First-principles data

According to r2SCAN+rVV10, Ca2MgBi2 in Cmc2_1, orthorhombic has a heat capacity at 50 K and constant volume of 54.5 J/(mol K), a heat capacity at 100 K and constant volume of 92.0 J/(mol K), a heat capacity at 200 K and constant volume of 114.0 J/(mol K), a heat capacity at 298 K and constant volume of 119.5 J/(mol K), a heat capacity at 600 K and constant volume of 123.5 J/(mol K) and a heat capacity at 1000 K and constant volume of 124.5 J/(mol K).
At the r2SCAN+rVV10 level, AgZnGaTe3 in Cm shows a heat capacity at 50 K and constant volume of 69.0 J/(mol K), a heat capacity at 100 K and constant volume of 114.0 J/(mol K), a heat capacity at 200 K and constant volume of 138.6 J/(mol K), a heat capacity at 298 K and constant volume of 144.6 J/(mol K), a heat capacity at 600 K and constant volume of 148.2 J/(mol K) and a heat capacity at 1000 K and constant volume of 149.4 J/(mol K).
At the r2SCAN+U level, Mg2Ta2VO8 in C2/c shows a heat capacity at 50 K and constant volume of 29 J/(mol K), a heat capacity at 100 K and constant volume of 87 J/(mol K), a heat capacity at 200 K and constant volume of 186 J/(mol K), a heat capacity at 298 K and constant volume of 240 J/(mol K), a heat capacity at 600 K and constant volume of 298 J/(mol K) and a heat capacity at 1000 K and constant volume of 315 J/(mol K).
According to r2SCAN+U, Gd3FeO6 in Cmc2_1, orthorhombic has a heat capacity at 50 K and constant volume of 36 J/(mol K), a heat capacity at 100 K and constant volume of 92 J/(mol K), a heat capacity at 200 K and constant volume of 166 J/(mol K), a heat capacity at 298 K and constant volume of 202 J/(mol K), a heat capacity at 600 K and constant volume of 235 J/(mol K) and a heat capacity at 1000 K and constant volume of 244 J/(mol K).
According to r2SCAN+U, YCrW2O8 in P2/c, monoclinic has a heat capacity at 50 K and constant volume of 29 J/(mol K), a heat capacity at 100 K and constant volume of 85 J/(mol K), a heat capacity at 200 K and constant volume of 175 J/(mol K), a heat capacity at 298 K and constant volume of 224 J/(mol K), a heat capacity at 600 K and constant volume of 276 J/(mol K) and a heat capacity at 1000 K and constant volume of 290 J/(mol K).
At the r2SCAN+rVV10 level, HfSnS3 in Pnma, orthorhombic shows a heat capacity at 50 K and constant volume of 36.5 J/(mol K), a heat capacity at 100 K and constant volume of 70.5 J/(mol K), a heat capacity at 200 K and constant volume of 104.0 J/(mol K), a heat capacity at 298 K and constant volume of 114.5 J/(mol K), a heat capacity at 600 K and constant volume of 122.0 J/(mol K) and a heat capacity at 1000 K and constant volume of 123.5 J/(mol K).
According to r2SCAN+U, CoMn2SiO4 in Cm, monoclinic has a heat capacity at 50 K and constant volume of 29.6 J/(mol K), a heat capacity at 100 K and constant volume of 73.6 J/(mol K), a heat capacity at 200 K and constant volume of 125.6 J/(mol K), a heat capacity at 298 K and constant volume of 152.8 J/(mol K), a heat capacity at 600 K and constant volume of 183.2 J/(mol K) and a heat capacity at 1000 K and constant volume of 192.8 J/(mol K).
According to r2SCAN+U+rVV10, LiVCl4 in P-1, triclinic has a heat capacity at 50 K and constant volume of 30.0 J/(mol K), a heat capacity at 100 K and constant volume of 77.4 J/(mol K), a heat capacity at 200 K and constant volume of 121.8 J/(mol K), a heat capacity at 298 K and constant volume of 136.2 J/(mol K), a heat capacity at 600 K and constant volume of 145.8 J/(mol K) and a heat capacity at 1000 K and constant volume of 148.2 J/(mol K).
According to DFT (r2SCAN), AlTi4N3 in P6_3/mmc, hexagonal has a heat capacity at 50 K and constant volume of 7.2 J/(mol K), a heat capacity at 100 K and constant volume of 44.8 J/(mol K), a heat capacity at 200 K and constant volume of 112.0 J/(mol K), a heat capacity at 298 K and constant volume of 148.8 J/(mol K), a heat capacity at 600 K and constant volume of 184.0 J/(mol K) and a heat capacity at 1000 K and constant volume of 193.6 J/(mol K). In the lab, AlTi4N3 (P63/mmc) shows a heat capacity of 150 J/(mol K) (ceramic, 298 K).
According to r2SCAN+rVV10, SrAl2Te4 in I422, tetragonal has a heat capacity at 50 K and constant volume of 79.1 J/(mol K), a heat capacity at 100 K and constant volume of 121.8 J/(mol K), a heat capacity at 200 K and constant volume of 154.0 J/(mol K), a heat capacity at 298 K and constant volume of 164.5 J/(mol K), a heat capacity at 600 K and constant volume of 172.2 J/(mol K) and a heat capacity at 1000 K and constant volume of 173.6 J/(mol K).
At the DFT (r2SCAN) level, Mn2GaAl in Pmmm, orthorhombic shows a heat capacity at 50 K and constant volume of 16.0 J/(mol K), a heat capacity at 100 K and constant volume of 52.0 J/(mol K), a heat capacity at 200 K and constant volume of 82.4 J/(mol K), a heat capacity at 298 K and constant volume of 91.2 J/(mol K), a heat capacity at 600 K and constant volume of 97.6 J/(mol K) and a heat capacity at 1000 K and constant volume of 98.8 J/(mol K).
According to r2SCAN+U, cubic perovskite RbMnF3 has a heat capacity at 50 K and constant volume of 33.5 J/(mol K), a heat capacity at 100 K and constant volume of 71.5 J/(mol K), a heat capacity at 200 K and constant volume of 103.5 J/(mol K), a heat capacity at 298 K and constant volume of 114.0 J/(mol K), a heat capacity at 600 K and constant volume of 122.0 J/(mol K) and a heat capacity at 1000 K and constant volume of 123.5 J/(mol K).